Calculated properties

[r2SCAN with HSE06 band edges] orthorhombic inverse perovskite Ca3SiO in Pnma: p type limit above valence band = -0.81 eV, n type limit below conduction band = -0.47 eV